Simulation summary

1. CsCl-type CdTm: r2SCAN (remark: 4f moments left out) net magnetic moment 0.00 μB per formula unit
2. trigonal dichromium nitride (Cr2N) (No. 162): r2SCAN total magnetic moment per formula unit 0.00 μB
3. tetragonal chromium tantalate (CrTaO4) (No. 109): PBE total spin moment 0.00 μB per formula unit
4. InSe (P-3m1): vdW-DF3-opt2 net moment 0.00 μB/formula unit
5. monoclinic AlRu2P (No. 4): r2SCAN total spin moment 0.00 μB per formula unit
6. monoclinic hafnium oxide (HfO2) (No. 12): r2SCAN net magnetic moment 0.00 μB per formula unit
7. triclinic Mo3Ge2 (No. 2): r2SCAN total spin moment 0.00 μB per formula unit
8. orthorhombic VBaCsSe4 (No. 62): r2SCAN magnetic moment 0.00 μB/formula unit